Calculated properties

Sc4FeCo3 [P4/mmm] by LDA → spin polarization near the Fermi level -32.37 %, maximum local spin moment 0.376 μB
Cr3Pd [Pm-3n], keeping the V3Pd lattice by SCAN+rVV10 → spin polarization near the Fermi level -28.16 %, maximum local spin moment 1.161 μB